First-principles data

[r²SCAN] GaSrSi in P-6m2: elastic constant (C11) = 146 GPa, elastic constant (C12) = 41.7 GPa, elastic constant (C13) = 21.9 GPa, elastic constant (C33) = 89.0 GPa, elastic constant (C44) = 41.7 GPa
[r²SCAN] SrSn(PO4)2 in C2/m: elastic constant (C11) = 107 GPa, elastic constant (C12) = 50.4 GPa, elastic constant (C13) = 26.8 GPa, elastic constant (C22) = 224 GPa, elastic constant (C23) = 64.6 GPa, elastic constant (C33) = 132 GPa
[r²SCAN+rVV10] CsHoCoSe3 in Cmcm: elastic constant (C11) = 72.8 GPa, elastic constant (C12) = 16.5 GPa, elastic constant (C13) = 11.5 GPa, elastic constant (C22) = 39.6 GPa, elastic constant (C23) = 15.3 GPa, elastic constant (C33) = 83.2 GPa
[r²SCAN+rVV10] Ga₂Se₂S in Imm2: elastic constant (C11) = 101 GPa, elastic constant (C12) = 5.9 GPa, elastic constant (C13) = 22.1 GPa, elastic constant (C22) = 94.9 GPa, elastic constant (C23) = 24.2 GPa, elastic constant (C33) = 49.5 GPa